When YZrRuIr (P4mm) is calculated with r2SCAN, the unscreened intraband plasma energy is 3.54 eV, the minimum unscreened ħω_p over polarizations is 3.46 eV, the lowest bulk plasmon energy is 11.53 eV, the plasmonic quality factor −ε1/ε2 at 633 nm is 0.19, the percentage of solar radiation absorbed by an opaque slab is 42 % and the light transmittance τv of a 10 nm layer is 33 %.
When tetragonal TaPt5Zn4 (#123) is calculated with r2SCAN, the unscreened intraband plasma energy is 5.88 eV, the minimum unscreened ħω_p over polarizations is 5.78 eV, the plasmonic quality factor −ε1/ε2 at 633 nm is 0.31, the percentage of solar radiation absorbed by an opaque slab is 35 %, the light transmittance τv of a 10 nm layer is 25 % and the width of the hyperbolic region is 0.00 eV.
When orthorhombic Ca3Pt2Bi3 (#63) is calculated with r2SCAN+rVV10, the unscreened intraband plasma energy is 2.61 eV, the minimum unscreened ħω_p over polarizations is 2.19 eV, the lowest bulk plasmon energy is 12.49 eV, the percentage of solar radiation absorbed by an opaque slab is 53 %, the light transmittance τv of a 10 nm layer is 31 % and the width of the hyperbolic region is 0.00 eV.
When orthorhombic Ta5Ga13 (#65) is calculated with r2SCAN, the unscreened intraband plasma energy is 3.07 eV, the minimum unscreened ħω_p over polarizations is 2.20 eV, the lowest bulk plasmon energy is 16.32 eV, the percentage of solar radiation absorbed by an opaque slab is 50 %, the light transmittance τv of a 10 nm layer is 19 % and the width of the hyperbolic region is 0.00 eV.
We ran r2SCAN on La2IrPt3Sb4 (P-4m2) and found that its unscreened intraband plasma energy is 3.48 eV, its minimum unscreened ħω_p over polarizations is 2.73 eV, its lowest bulk plasmon energy is 14.64 eV, its percentage of solar radiation absorbed by an opaque slab is 46 %, its light transmittance τv of a 10 nm layer is 28 % and its width of the hyperbolic region is 0.00 eV.
When MgAg2Bi (P4/mmm) is calculated with r2SCAN, the unscreened intraband plasma energy is 5.35 eV, the minimum unscreened ħω_p over polarizations is 3.93 eV, the lowest bulk plasmon energy is 10.54 eV, the plasmonic quality factor −ε1/ε2 at 633 nm is 0.17, the percentage of solar radiation absorbed by an opaque slab is 35 % and the light transmittance τv of a 10 nm layer is 12 %.
When rhombohedral MgGaGe (#166) is calculated with r2SCAN, the unscreened intraband plasma energy is 4.83 eV, the minimum unscreened ħω_p over polarizations is 2.96 eV, the lowest bulk plasmon energy is 13.93 eV, the percentage of solar radiation absorbed by an opaque slab is 39 %, the light transmittance τv of a 10 nm layer is 13 % and the width of the hyperbolic region is 0.00 eV.
When cubic K2IrBr6 is calculated with r2SCAN+rVV10, the unscreened intraband plasma energy is 1.54 eV, the lowest bulk plasmon energy is 0.74 eV, the onset of interband transitions is 2.85 eV, the extent of the optically clear region above the plasmon energy is 2.11 eV, the percentage of solar radiation absorbed by an opaque slab is 86 % and the light transmittance τv of a 10 nm layer is 93 %.